First-principles data

monoclinic Ce1 Rb3 Te6 Y2 in C2/m by r2SCAN+rVV10 → nearest neighbours (Y–Te) 3.11 Å, nearest neighbours (Ce–Te) 3.19 Å, nearest neighbours (Rb–Te) 3.58 Å